DFT (r2SCAN) gives amorphous Co50Fe21Si17Nb12 (remark: a learned potential made the glass) a density of 7.88 g/cm³.
DFT (r2SCAN) gives Co4Ni3 (#139) a density of 9.16 g/cm³, an energy above competing phases of 27 meV/atom, a cohesive energy of 4.69 eV/atom and a states at Fermi level of 0.82 per eV per atom.
DFT (r2SCAN) predicts that NiZrWN4 (#140) has a density of 8.25 g/cm³ and a cohesive energy of 5.93 eV/atom.
DFT (r2SCAN) gives Au4In3Sb (#25) a density of 12.1 g/cm³.
DFT (r2SCAN) predicts that Sm6Co2Ga (#71) has a density of 7.78 g/cm³ and a states at Fermi level of 0.65 per eV per atom.
DFT (r2SCAN) predicts that MgZr3Zn4 (#139) has a density of 6.49 g/cm³, an energy above competing phases of 12 meV/atom, a cohesive energy of 3.37 eV/atom and a states at Fermi level of 0.34 per eV per atom.
DFT (r2SCAN) predicts that Au3GeBi2 (#139) has a density of 12.71 g/cm³, a mean distance to the nearest neighbour of 2.739 Å, a lattice constant a of 4.074 Å, a lattice constant c of 17.03 Å and a mean distance from the Ge site to its 6 nearest neighbours of 2.781 Å.
DFT (r2SCAN) predicts that Sm3CuGeS7 (#173) has a density of 5.27 g/cm³ and an energy above competing phases of -44 meV/atom. Experimentally, Sm3CuGeS7 (P63) has a density of 5.3768 g/cm³ (hexagonal, calculated from X-ray cell).
r2SCAN+rVV10 gives ErH2(BH4) (#14) (without spin polarization) a density of 4.59 g/cm³.
DFT (r2SCAN) predicts that HoPd5Al2 (#139) has a density of 10.02 g/cm³, an energy above competing phases of -47 meV/atom and a states at Fermi level of 0.23 per eV per atom.
DFT (r2SCAN) predicts that SnGe (F-43m) has a density of 5.52 g/cm³, a cohesive energy of 3.54 eV/atom and a states at Fermi level of 0.003 per eV per atom.
DFT (r2SCAN) gives LiMg6GaO8 (P4/mmm) a density of 3.96 g/cm³, an energy above competing phases of 44 meV/atom and a cohesive energy of 5.08 eV/atom.